Calculated properties

According to PBEsol+DMFT, CsVTe3 (C2221) has a coefficient of the T-linear term in the electronic heat capacity of 4.235 mJ/(mol K²).
At the r2SCAN, harmonic level, SrTi(BO3)2 (R-3) shows a first phonon band gap edge ratio from r2SCAN (upper/lower, 1 when there is no gap) of 1.17, a r2SCAN-calculated energy of zero-point motion of 96.1 meV per atom and a vibrational contribution to the entropy at 298 K using the r²SCAN functional of 161 J/(mol K).
According to r²SCAN, AgZnGa2 (Pmna) has a convex hull distance ΔE_hull of 106 meV per atom, an atomization energy per atom of 2.42 eV/atom, an electronic DOS g(EF) of 0.30 per eV per atom, a bare electronic specific heat coefficient γ of 2.88 mJ/(mol K²) and a mass density of 7.59 g/cm^3.
According to r2SCAN+U, Ag2Co2F7 (I41/amd) has a convex hull distance ΔE_hull of 0.0 meV per atom, an electronic DOS g(EF) of 0.50 per eV per atom, a bare electronic specific heat coefficient γ of 12.9 mJ/(mol K²) and a mass density of 5.45 g/cm^3.
According to PET-OMAD-S (machine-learned potential), ordered Si0.25Sn0.75O2 (C2/m) has a lowest optical phonon frequency at Γ (imaginary shown as negative) of 118.2 cm-1, a mean linear expansion coefficient α at 300 K of 4.465 ppm/K, a thermodynamic Grüneisen parameter γth at 300 K of 0.967, a Cp(300 K) of 54.06 J/(mol K) and an entropy at 298.15 K of 48.18 J/(mol K).
At the r²SCAN level, Mn2CrGe (Fm-3m) shows a convex hull distance ΔE_hull of 68 meV per atom, an atomization energy per atom of 3.52 eV/atom, an electronic DOS g(EF) of 0.59 per eV per atom, a bare electronic specific heat coefficient γ of 5.52 mJ/(mol K²) and a mass density of 6.65 g/cm^3.
According to PBEsol+DMFT, Sr2YScNi4Zn2 (C222) (constrained to the Sr2YScPt4Zn2 lattice) has a coefficient of the T-linear term in the electronic heat capacity of 15.06 mJ/(mol K²).
At the PET-OMAD-S (machine-learned potential) level, Mg2CdO3 (P-3m1) shows an entropy at 298.15 K of 113.52 J/(mol K).
At the r²SCAN level, VNi5Pt2 (Pbam) shows a convex hull distance ΔE_hull of 27 meV per atom, an atomization energy per atom of 5.13 eV/atom, an electronic DOS g(EF) of 1.21 per eV per atom, a bare electronic specific heat coefficient γ of 22.88 mJ/(mol K²), a mass density of 12.67 g/cm^3 and a heat of formation with spin-orbit effects included of -0.222 eV/atom.
According to r²SCAN, Zr2WNi (P4/mmm) has a convex hull distance ΔE_hull of 199 meV per atom, an atomization energy per atom of 6.08 eV/atom, an electronic DOS g(EF) of 0.80 per eV per atom, a bare electronic specific heat coefficient γ of 7.52 mJ/(mol K²), a mass density of 10.02 g/cm^3 and a heat of formation with spin-orbit effects included of -0.069 eV/atom.
At the PBEsol+DMFT level, Ca4Co3Ir3Pb2 (R-3m) (+3% biaxial strain in the (0001) plane) shows a coefficient of the T-linear term in the electronic heat capacity of 267.7 mJ/(mol K²).
According to r²SCAN, ordered Sc3.5In1.5N (Cmmm) has a constant-volume heat capacity at 50 K of 28.8 J/(mol K), a constant-volume heat capacity at 100 K of 75.0 J/(mol K), a constant-volume heat capacity at 200 K of 117.6 J/(mol K), a constant-volume heat capacity at 298 K of 133.2 J/(mol K), a constant-volume heat capacity at 600 K of 145.2 J/(mol K) and a constant-volume heat capacity at 1000 K of 148.2 J/(mol K).